First-principles data

r²SCAN+rVV10 run on BiInS (space group C2/m) finished: m_e* = 0.16 m₀
r2SCAN meta-GGA run on Cs₃OsF₇ (space group P4/mbm) finished: m_e* = 20.00 m₀
DFT (PBEsol) run on ordered Cd₀.₁₂₅Hg₀.₁₂₅Zn₀.₇₅Te₀.₁₂₅Se₀.₈₇₅ (space group Cm) finished: m_e* = 0.06 m₀
r2SCAN meta-GGA run on ordered Cd₀.₂₅Hg₀.₅Zn₀.₂₅Te₀.₂₅S₀.₇₅ (space group Amm2) finished: m_e* = 0.06 m₀
r²SCAN+rVV10 run on CsCeCdSe₃ (space group Cmcm) finished: m_e* = 23.00 m₀
r²SCAN+U+rVV10 run on CrVI₄ (space group P-1) finished: m_e* = 10.00 m₀
r2SCAN meta-GGA run on LiLaOSe (space group P4/nmm) finished: m_e* = 0.58 m₀
r²SCAN+rVV10 run on KTl2PO4 (space group Pmn21) finished: m_e* = 0.52 m₀
r2SCAN meta-GGA run on CaAl₂SiN₄ (space group Pmn2₁) finished: m_e* = 0.44 m₀
r²SCAN+rVV10 run on C5H6O2 (space group P212121) finished: m_e* = 2.40 m₀
r²SCAN+rVV10 run on BaSmCl₅ (space group C2/c) finished: m_e* = 1.60 m₀
r²SCAN+rVV10 run on Li₂AgVS₄ (space group P-42m) finished: m_e* = 3.50 m₀
DFT (PBEsol) run on HgSnSe (space group R3m) finished: m_e* = 0.37 m₀
r²SCAN+rVV10 run on C₂₀H₁₅AuN₂Sn (space group C2/c) finished: m_e* = 5.50 m₀
r2SCAN meta-GGA run on TmAgS₂ (space group I4₁md) finished: m_e* = 0.29 m₀
r2SCAN meta-GGA run on Dy₂Te₄SO₁₄ (space group P-1) finished: m_e* = 2.40 m₀